Simulation summary

Crystal & Case & Method & Remark & Lowest energy found relative to the nearest pair (charge -3, 3.23 Å apart) [eV] & Lowest energy found relative to the nearest pair (charge -3, 3.73 Å apart) [eV] & Lowest energy found relative to the nearest pair (charge -3, 3.74 Å apart) [eV] & Lowest energy found relative to the nearest pair (charge -3, 4.54 Å apart) [eV] \\
\hline
gallium(III) nitride & vacancy–arsenic defect pair (VGa–AsN) & r2SCAN meta-GGA & As_N–v_Ga can rearrange into a lower defect & 1.51 & 1.76 & 1.73 & 1.71 \\